- cubic BSb: PBEsol mean linear thermal expansion coefficient at 300 K 4.494 10⁻⁶/K, mean Grüneisen parameter at 300 K 0.832, heat capacity at constant pressure at 300 K 37.36 J/(mol K), entropy at 298.15 K 41.32 J/(mol K)
- LuMnRh2 in No. 225: a learned potential, quasi-harmonic to first order, at constant pressure, on a structure that the potential relaxed and DFT didn't heat capacity at constant pressure at 300 K by a learned potential 97.2 J/(mol K)